First-principles data

Within HSE06 + SOC, holes in LaInGeS4 (space group P21) is found to have a maximum power factor per unit relaxation time (PF/τ) at 300 K of 8.3 ×10¹⁰ W/(m K² s), a maximum power factor per unit relaxation time (PF/τ) at 600 K of 19 ×10¹⁰ W/(m K² s) and a maximum power factor per unit relaxation time (PF/τ) at 900 K of 28 ×10¹⁰ W/(m K² s).